B3LYP predicts that zinc-blende copper(I) iodide has a Debye temperature (Θ_D) of 174 K. When it is measured, the Debye temperature is 181 K (zincblende).
evGW0@r2SCAN predicts that Cs2SrCaBr6 in Fm-3m has a computed E_g^dir of 7.093 eV.
DFT (r2SCAN) gives AlMg₆Y in Amm2, no. 38 a main component V_zz of the EFG tensor at Y of 6.14 ×10²¹ V/m², an Y-site field-gradient asymmetry parameter of 0.50, a main component V_zz of the EFG tensor at Al of -3.10 ×10²¹ V/m², an Al-site field-gradient asymmetry parameter of 0.34, an Al NQCC (absolute value) of 11.0 MHz and a max. NQR freq. (Al) of 3.23 MHz.
rev-vdW-DF2 gives AsIn₄N₂Sb in Pmm2, no. 25 a computed E_gap of 0.0 eV.